Crystal & Symmetry & System & Functional & Remark & net spin moment [μB per atom] \\
\hline
cubic ZnFe$_3$ & Fm$\bar{3}$m & - & DFT-r2SCAN & - & 1.98 \\
monoclinic FeCs$_3$I$_4$BrF & Pc & - & r2SCAN+U & - & 0.00 \\
hexagonal Ga$_3$MnSc$_3$Ge$_2$ & P$\bar{6}$2m & - & DFT-r2SCAN & - & 0.00 \\
hexagonal Zn$_4$CuCa & P$\bar{6}$m2 & - & DFT-PBEsol & - & 0.00 \\
monoclinic BiMo$_2$O$_{10}$ & P2$_1$/m & - & r2SCAN+rVV10 & the magnetic order is undecided & 0.08 \\
FeCo2Ni5 & P2/m & - & DFT-HSE06 & - & 1.40 \\
monoclinic Pd$_2$NiO$_3$ & C2/c & - & r2SCAN+U & - & 0.00 \\
monoclinic MgCa$_3$P & P2$_1$/m & - & r2SCAN+rVV10 & - & 0.08 \\
B2 RhMn & - & ε$_{biax}$ = +0.8% in the (110) plane & DFT-HSE06 & - & 2.51 \\
hexagonal Al$_3$Dy & P6$_3$/mmc & - & DFT-r2SCAN & 4f moments left out & 0.00 \\
trigonal Zr$_3$Sc$_2$N$_4$ & P$\bar{3}$m1 & - & DFT-r2SCAN & - & 0.05 \\
kyanite (Al$_2$SiO$_5$) & - & - & DFT-r2SCAN & - & 0.00 \\
trigonal MnSrSO$_6$ & P312 & - & ωB97X & - & 0.33 \\
hexagonal Pu$_3$Tl$_5$O$_{12}$ & P$\bar{6}$2m & - & DFT-r2SCAN & - & 0.25 \\
cubic Bi$_4$Pd$_3$Ce$_3$ & I$\bar{4}$3d & - & r2SCAN+D3 & - & 0.08 \\
orthorhombic V$_2$ZnO$_6$ & Pbcn & - & r2SCAN+U & - & 0.00 \\
rhombohedral GaCr & R$\bar{3}$m & - & DFT-PBEsol & - & 0.11 \\
trigonal ScCa$_3$ & P312 & - & DFT-r2SCAN & - & 0.00 \\
orthorhombic CrCuO$_2$ & Cmcm & - & B3PW91 & - & 0.00 \\
hexagonal MnCsBr$_3$ & P6$_3$/mmc & ε$_{biax}$ = +2% in the (0001) plane & HISS & not the ground state & 1.00 \\
orthorhombic Cr$_4$Ca$_3$SrO$_8$ & Pmm2 & - & r2SCAN+U & - & 0.00 \\
tetragonal In$_3$Rh$_4$Mn & P4/mmm & - & DFT-r2SCAN & - & 0.59 \\
Na2MnSnS4 & I-4, tetragonal & +2% biaxial strain in the (001) plane & r2SCAN+rVV10 & doubtful: it relaxed to a cell whose proportions differ from the given one's by over 8% & 0.00 \\
rhombohedral Pd$_3$CoY$_2$ & R$\bar{3}$m & - & DFT-r2SCAN & - & 0.20 \\